{"compound": "hexagonal La2ZnAl3", "space_group": "P6_3/mmc, no. 194", "method": "DFT (r2SCAN)", "energy above the convex hull [meV per atom]": 34, "cohesion energy [eV/atom]": 3.83, "N(EF) [per eV per atom]": 0.40, "band value of the electronic specific heat coefficient [mJ/(mol K²)]": 5.70, "volumetric mass density [g/cm3]": 5.33}
{"compound": "orthorhombic HfZr2Cu3Al3", "space_group": "Amm2, no. 38", "method": "DFT (r2SCAN)", "energy above the convex hull [meV per atom]": 0.0, "cohesion energy [eV/atom]": 4.93, "N(EF) [per eV per atom]": 0.31, "band value of the electronic specific heat coefficient [mJ/(mol K²)]": 6.66, "volumetric mass density [g/cm3]": 7.14, "E_form (SOC) [eV/atom]": -0.465}
{"compound": "tetragonal SrLa14Y", "space_group": "P4/mmm, no. 123", "method": "DFT (r2SCAN)", "energy above the convex hull [meV per atom]": 19, "cohesion energy [eV/atom]": 3.79, "N(EF) [per eV per atom]": 1.16, "band value of the electronic specific heat coefficient [mJ/(mol K²)]": 44.0, "volumetric mass density [g/cm3]": 5.65}
{"compound": "orthorhombic Zr4RuPd", "space_group": "Cmmm, no. 65", "method": "DFT (r2SCAN)", "energy above the convex hull [meV per atom]": 38, "cohesion energy [eV/atom]": 5.97, "N(EF) [per eV per atom]": 0.73, "band value of the electronic specific heat coefficient [mJ/(mol K²)]": 10.38, "volumetric mass density [g/cm3]": 8.11}
{"compound": "hexagonal Zr6MnAl2", "space_group": "P-62m, no. 189", "method": "DFT (r2SCAN)", "energy above the convex hull [meV per atom]": 60, "cohesion energy [eV/atom]": 5.19, "N(EF) [per eV per atom]": 0.88, "band value of the electronic specific heat coefficient [mJ/(mol K²)]": 18.54, "volumetric mass density [g/cm3]": 5.85}
{"compound": "orthorhombic Sr2YCu4O8", "space_group": "Cmmm, no. 65", "method": "DFT (r2SCAN)", "energy above the convex hull [meV per atom]": 19, "cohesion energy [eV/atom]": 4.98, "N(EF) [per eV per atom]": 0.17, "band value of the electronic specific heat coefficient [mJ/(mol K²)]": 5.9, "volumetric mass density [g/cm3]": 5.66}
{"compound": "hexagonal Hf3Au4Si2", "space_group": "P-62m, no. 189", "method": "DFT (r2SCAN)", "energy above the convex hull [meV per atom]": 52, "cohesion energy [eV/atom]": 5.25, "N(EF) [per eV per atom]": 0.33, "band value of the electronic specific heat coefficient [mJ/(mol K²)]": 7.02, "volumetric mass density [g/cm3]": 14.36, "E_form (SOC) [eV/atom]": -0.605}
{"compound": "trigonal Hf3V8Sn", "space_group": "P3m1, no. 156", "method": "DFT (r2SCAN)", "energy above the convex hull [meV per atom]": 89, "cohesion energy [eV/atom]": 5.00, "N(EF) [per eV per atom]": 1.02, "band value of the electronic specific heat coefficient [mJ/(mol K²)]": 28.7, "volumetric mass density [g/cm3]": 8.93, "E_form (SOC) [eV/atom]": -0.022}
{"compound": "triclinic La13Ag2", "space_group": "P-1, no. 2", "method": "DFT (r2SCAN)", "energy above the convex hull [meV per atom]": 13, "cohesion energy [eV/atom]": 3.85, "N(EF) [per eV per atom]": 1.20, "band value of the electronic specific heat coefficient [mJ/(mol K²)]": 42.6, "volumetric mass density [g/cm3]": 6.36}
{"compound": "orthorhombic Zr3IrPd2", "space_group": "Cmmm, no. 65", "method": "DFT (r2SCAN)", "energy above the convex hull [meV per atom]": 85, "cohesion energy [eV/atom]": 6.12, "N(EF) [per eV per atom]": 0.91, "band value of the electronic specific heat coefficient [mJ/(mol K²)]": 12.84, "volumetric mass density [g/cm3]": 10.22, "E_form (SOC) [eV/atom]": -0.717}
{"compound": "orthorhombic Ca4IrSn8", "space_group": "Pmm2, no. 25", "method": "DFT (r2SCAN)", "energy above the convex hull [meV per atom]": 115, "cohesion energy [eV/atom]": 3.65, "N(EF) [per eV per atom]": 0.51, "band value of the electronic specific heat coefficient [mJ/(mol K²)]": 15.6, "volumetric mass density [g/cm3]": 6.22, "E_form (SOC) [eV/atom]": -0.456}
{"compound": "Gd7Pd3", "space_group": "P63mc", "method": "DFT (r2SCAN)", "energy above the convex hull [meV per atom]": 0.0, "cohesion energy [eV/atom]": 4.58, "N(EF) [per eV per atom]": 0.64, "band value of the electronic specific heat coefficient [mJ/(mol K²)]": 15.2, "volumetric mass density [g/cm3]": 8.52}
{"compound": "tetragonal V4WRu5", "space_group": "P4/mmm, no. 123", "method": "DFT (r2SCAN)", "energy above the convex hull [meV per atom]": 68, "cohesion energy [eV/atom]": 6.03, "N(EF) [per eV per atom]": 0.99, "band value of the electronic specific heat coefficient [mJ/(mol K²)]": 23.4, "volumetric mass density [g/cm3]": 10.84, "E_form (SOC) [eV/atom]": -0.211}
{"compound": "tetragonal Zr3Zn4Se", "space_group": "I4/mcm, no. 140", "method": "DFT (r2SCAN)", "energy above the convex hull [meV per atom]": 69, "cohesion energy [eV/atom]": 3.79, "N(EF) [per eV per atom]": 0.62, "band value of the electronic specific heat coefficient [mJ/(mol K²)]": 11.76, "volumetric mass density [g/cm3]": 7.26}
{"compound": "monoclinic V6Cr2Al", "space_group": "C2/m, no. 12", "method": "DFT (r2SCAN)", "energy above the convex hull [meV per atom]": 98, "cohesion energy [eV/atom]": 4.31, "N(EF) [per eV per atom]": 0.85, "band value of the electronic specific heat coefficient [mJ/(mol K²)]": 18.00, "volumetric mass density [g/cm3]": 6.04}
{"compound": "orthorhombic CaPd6Cu6", "space_group": "Immm, no. 71", "method": "DFT (r2SCAN)", "energy above the convex hull [meV per atom]": 0.0, "cohesion energy [eV/atom]": 4.11, "N(EF) [per eV per atom]": 0.28, "band value of the electronic specific heat coefficient [mJ/(mol K²)]": 8.7, "volumetric mass density [g/cm3]": 9.50}
{"compound": "hexagonal Nb4InC2O", "space_group": "P-6m2, no. 187", "method": "DFT (r2SCAN)", "energy above the convex hull [meV per atom]": 104, "cohesion energy [eV/atom]": 6.67, "N(EF) [per eV per atom]": 0.35, "band value of the electronic specific heat coefficient [mJ/(mol K²)]": 6.56, "volumetric mass density [g/cm3]": 7.96}
{"compound": "monoclinic Ba6Bi2PSe", "space_group": "P2_1/c, no. 14", "method": "r2SCAN+rVV10", "energy above the convex hull [meV per atom]": 67, "cohesion energy [eV/atom]": 3.83, "N(EF) [per eV per atom]": 0.36, "band value of the electronic specific heat coefficient [mJ/(mol K²)]": 8.5, "volumetric mass density [g/cm3]": 5.20, "E_form (SOC) [eV/atom]": -1.354}
{"compound": "tetragonal Ba2PtZn3Sn4", "space_group": "P-4m2, no. 115", "method": "DFT (r2SCAN)", "energy above the convex hull [meV per atom]": 65, "cohesion energy [eV/atom]": 3.25, "N(EF) [per eV per atom]": 0.40, "band value of the electronic specific heat coefficient [mJ/(mol K²)]": 9.5, "volumetric mass density [g/cm3]": 7.49, "E_form (SOC) [eV/atom]": -0.521}
{"compound": "monoclinic La2NpZrN4", "space_group": "P2/m, no. 10", "method": "DFT (r2SCAN)", "energy above the convex hull [meV per atom]": 4, "cohesion energy [eV/atom]": 6.30, "N(EF) [per eV per atom]": 0.40, "band value of the electronic specific heat coefficient [mJ/(mol K²)]": 7.52, "volumetric mass density [g/cm3]": 8.85, "E_form (SOC) [eV/atom]": -1.669}
{"compound": "Tl3AgAu2Cl9", "space_group": "P-3m1", "method": "r2SCAN+rVV10", "energy above the convex hull [meV per atom]": 34, "cohesion energy [eV/atom]": 2.79, "N(EF) [per eV per atom]": 0.14, "band value of the electronic specific heat coefficient [mJ/(mol K²)]": 5.1, "volumetric mass density [g/cm3]": 6.25, "E_form (SOC) [eV/atom]": -0.770}
{"compound": "cubic Pd3CrSe4", "space_group": "P-43m, no. 215", "method": "DFT (r2SCAN)", "energy above the convex hull [meV per atom]": 207, "cohesion energy [eV/atom]": 3.54, "N(EF) [per eV per atom]": 0.79, "band value of the electronic specific heat coefficient [mJ/(mol K²)]": 14.96, "volumetric mass density [g/cm3]": 5.86}
{"compound": "orthorhombic CaMg4Ag2", "space_group": "Cmmm, no. 65", "method": "DFT (r2SCAN)", "energy above the convex hull [meV per atom]": 53, "cohesion energy [eV/atom]": 2.23, "N(EF) [per eV per atom]": 0.44, "band value of the electronic specific heat coefficient [mJ/(mol K²)]": 7.21, "volumetric mass density [g/cm3]": 3.62}
{"compound": "Pd6Bi", "space_group": "R-3m", "method": "DFT (r2SCAN)", "energy above the convex hull [meV per atom]": 41, "cohesion energy [eV/atom]": 3.97, "N(EF) [per eV per atom]": 0.50, "band value of the electronic specific heat coefficient [mJ/(mol K²)]": 8.26, "volumetric mass density [g/cm3]": 12.38, "E_form (SOC) [eV/atom]": -0.097}